Computed values

orthorhombic FeSbO$_4$ (Cmmm) | r2SCAN meta-GGA | conventional cell volume (Z = 2): 133.3 Å³ | volume per atom: 11.10 Å³